First-principles data

cubic scandium iridium oxide (Sc3IrO) (Pm-3m) / r²SCAN / bare conduction-electron plasma energy E_p 4.62 eV / lowest-energy plasmon 8.94 eV / solar absorptivity of the opaque material 43 % / T_vis of a 10 nm film 34 % / interband ε_2 averaged over 800–2500 nm 23
triclinic lithium indium niobium chloride (LiInNb3Cl9) (P-1), (100) face, outermost layer Li, subsurface In, from the bulk band edges / r²SCAN / surface ionization potential (IP) 5.04 eV
MgSiO3 post-perovskite (Cmcm), +3.38% shear strain between [010] and [100] / rigid-ion Morse (force field) / lowest Γ-point phonon frequency excluding acoustic modes (imaginary reported as negative) 140.4 cm⁻¹
tetragonal ordered Hf0.5Ti0.5O2 (I41md), uniaxial [001] strain of +2.4% / PET-OMat-S+D3(BJ) (machine-learned potential) / lowest Γ-point phonon frequency excluding acoustic modes (imaginary reported as negative) 27.23 cm⁻¹
IrGe(011) (Pnma) deposited on KAgO(110) (I4/mmm) / r2SCAN+rVV10 (remark: this method failed a lab check: work of separation) / ideal work of separation 0.996 J/m²
orthorhombic Al2SiTe (Pna21) / r²SCAN / volume 26.4 Å3/atom
orthorhombic Gd2TiO5 / r²SCAN / B/G 2.14 / speed of longitudinal sound waves 5.91 km s⁻¹ / transverse acoustic velocity 3.17 km s⁻¹ / Debye velocity 3.54 km s⁻¹ / T_D 438 K / theoretical minimum κ_L 1.2 W/mK
tetragonal samarium rhodium silicide (SmRhSi3) (I4mm) / r²SCAN / bare conduction-electron plasma energy E_p 4.38 eV / minimum unscreened plasma energy over polarizations 3.93 eV / lowest-energy plasmon 17.24 eV / solar absorptivity of the opaque material 42 % / T_vis of a 10 nm film 21 % / width of the hyperbolic frequency range 0.00 eV